Formula	Symmetry	Theory	Result
Ba2YBiO6	R-3	PBEsol	unit cell volume (hexagonal axes, Z = 3) 468.6 Å³
Mn6TeO12	#148	HSE06	cell volume V (hexagonal axes) 599.6 Å³; number of atoms in the cell 57
Al3GaBP5	#8	r2SCAN	unit cell volume (Z = 2) 370.0 Å³; volume per atom 18.50 Å³
Co6GeSi5	Pmm2	PBEsol	cell volume (Z = 1) 133.5 Å³